{"compound": "NaBi2USe6", "space_group": "No. 146", "method": "r2SCAN+rVV10", "site moments (U) [μB]": 1.33}